monoclinic Nb5Mo3C4 in Cm by PET-MAD-S 1.6 (machine-learned potential) → ΔH_f -0.43 eV per atom
hexagonal La2O3 in P-3m1, F on O's site next to Ge on La's site by HSE (remark: a level of F_O(0) may be missing) → E_bind (energy released on pairing) for neutral defects 2.65 eV
rhombohedral Ba7Zr(BO3)6 in R-3, V_B by r2SCAN with HSE06 band edges → E(1−/3−) - E_VBM 2.89 eV, E_CBM - E(1−/3−) 2.85 eV
tetragonal NaTlRhF6 in P42nm by r²SCAN → mean atomic volume 15.5 Å3/atom
orthorhombic ordered PbZr0.2Ti0.8O3 in Cmm2, Al_Zr by HSE (remark: further charges may be stable) → E(0/1−) - E_VBM 0.01 eV, E_CBM - E(0/1−) 3.19 eV
trigonal Au2SnSTe2 in P3m1 by rev-vdW-DF2 → lowest optical phonon frequency at Γ (imaginary shown as negative) -83.06 cm⁻¹
tetragonal Ni2CuIn4 in I4/mmm by DFT-LDA (remark: doubtful) → DOS near E_F (about ±0.2 eV) 0.364 states/eV per atom
rhombohedral Y8AsP3S4 in R-3m by r²SCAN → plasma energy 4.73 eV, √⟨v_F²⟩ 7.83 ×10⁵ m/s, resistivity–mean free path product (ρλ) 18.0 ×10⁻¹⁶ Ω m², minimum plasma frequency 4.54 eV, maximum plasma frequency 4.82 eV, ρ × λ (best axis) 17.5 ×10⁻¹⁶ Ω m²
tetragonal Ag2MgSiS4 in I-42m, (101)-oriented surface by r²SCAN → γ_surf 0.48 J/m²
TaO2(100) (P42/mnm) grown on LuS(100) (Fm-3m) by r2SCAN+rVV10 → work per unit area to separate the interface into two free surfaces 1.50 J/m², shortest interatomic distance across the interface 2.09 angstrom, ΔΦ (TaO2 relative to LuS) 2.35 eV
monoclinic Co2Rh2IrPt2 in C2/m by r²SCAN → C46 4.3 GPa
BaCuScS3 in Cmcm by r²SCAN → bulk elastic modulus 65 GPa
trigonal Li2Pd3Al in P-3m1 by r²SCAN → volume-normalised absorption cross-section of a small spherical particle in water over 400–700 nm 22 μm²/μm³, volume-normalised absorption cross-section of a small spherical particle in water over 700–1350 nm 4.0 μm²/μm³
NaMnNbO3 in P3m1 by r2SCAN+U → mean atomic volume 11.4 Å3/atom
CdZn5Se4Te2 in P31m, +1.6% biaxial strain in the (0001) plane, other dimensions held by DFT-LDA → harmonic average of the effective mass of holes over crystal directions 0.197 mₑ
triclinic NaBaP3O9·3H2O in P-1 by r²SCAN → G 15.1 GPa, Young's modulus E 38.8 GPa, negative ratio of transverse to axial strain 0.29, D_calc 2.75 g/cm³, modulus of hydrostatic compression 28.6 GPa, universal anisotropy 0.84; vs measured: density 2.771 g/cm³ (single crystal, X-ray density)
cubic Rb2PdAgF6 in Fm-3m by HSE → theoretical band gap 0.00 eV
tetragonal HfMnAl5 in P4/mmm by r2SCAN with spin–orbit coupling → magneto-crystalline anisotropy energy density K_MCA -1.37 MJ/m³, E_MAE -0.99 meV per magnetic atom
monoclinic VW2CN2 in C2, 15 GPa by GGA-PBEsol → lowest optical phonon frequency at Γ (imaginary shown as negative) 237.1 cm⁻¹
tetragonal KNaLaTaO5 in P4/nmm by r²SCAN → √⟨u²⟩ per Cartesian component for K at 0 K 0.070 angstrom, √⟨u²⟩ per Cartesian component for Na at 0 K 0.059 angstrom, √⟨u²⟩ per Cartesian component for La at 0 K 0.033 angstrom, √⟨u²⟩ per Cartesian component for Ta at 0 K 0.029 angstrom, √⟨u²⟩ per Cartesian component for O at 0 K 0.060 angstrom
orthorhombic PtSe2 in Pbca, (001)-oriented surface, terminated by Se over Pt, from the bulk band edges by r2SCAN+rVV10 → surface IP 5.17 eV
Ca2NH in Fd-3m, (110) surface, 8.8 Å film by HSE → theoretical band gap 1.56 eV
orthorhombic B5NPAs3 in Imm2 by MACE-MPA-0 (machine-learned potential) → Debye temperature from elastic constants 571.2 K
Co2TaGa in Fm-3m, (111) surface, ending in half a plane of Ga over Co by r²SCAN → directionally averaged tensile surface stress 1.8 N/m